{"compound": "RhPd3Ca2Ge2P2", "space_group": "C2", "method": "DFT (PBEsol)", "cell volume V (Z = 2) [Å³]": 343.3}